Simulation summary

At the DFT (PBEsol) level, CsRbPdSi2 (space group P3m1) shows a cell volume (5 atoms) of 208.3 Å³.

According to r2SCAN meta-GGA, PbZn(BO3)I (space group P3) has a unit cell volume of 149.9 Å³ and a number of formula units Z of 1.

At the HSE06 hybrid DFT level, Ti2Nb3Ru5 (space group P4/mmm) shows a volume of the conventional unit cell of 149.7 Å³ and a number of atoms in the cell of 10.

At the r2SCAN meta-GGA level, Y2Mg3In3 (space group Pmmm) shows a unit cell volume of 193.1 Å³ and a number of formula units Z of 1.

According to r2SCAN meta-GGA, Cu3Nb4O14 (space group P21/c) has a unit cell volume of 467.0 Å³ and a number of formula units Z of 2.

According to r2SCAN meta-GGA, Sc4B3Bi (space group P3m1) has a volume of the unit cell (8 atoms) of 141.6 Å³.

According to r²SCAN+rVV10, C20H30Se (space group C2) has a cell volume of 860.9 Å³ and a number of formula units Z of 2.

According to MACE-MPA-0 (machine-learned potential), Y2RuZnB (space group P4/mmm) has a cell volume of 102.3 Å³ and a number of formula units Z of 1.

At the PET-OMat-S+D3(BJ) (machine-learned potential) level, AgCuIn2Te4 (space group I-4) shows a unit cell volume (Z = 2) of 505.1 Å³ and a volume per atom of 31.57 Å³.

At the r2SCAN meta-GGA level, WPt (space group Pmma) shows a cell volume V of 61.25 Å³, a number of formula units Z of 2 and a volume per atom of 15.31 Å³.

At the r²SCAN+rVV10 level, C10H6Br4Cl2HgN2 (space group P-4b2) shows a cell volume V of 755.0 Å³ and a number of formula units Z of 2.

At the DFT (PBEsol) level, Mg3Hg4Pb (space group P4/mmm) shows a volume of the conventional unit cell (8 atoms) of 174.7 Å³.